Formula & Space group & Theory & Result \\
\hline
Ca7Ni13 & P-6m2 & r2SCAN & modulus of rigidity 39 GPa; Young's modulus E 103 GPa \\
Sr$_{3}$Au$_{2}$Zn$_{3}$ intermetallic & Cmcm & r2SCAN & Sr 4d projected DOS at the Fermi level (states/eV per Sr atom) 0.76; Au 5d projected DOS at the Fermi level (states/eV per Au atom) 0.055; Zn 3d projected DOS at the Fermi level (states/eV per Zn atom) 0.005 \\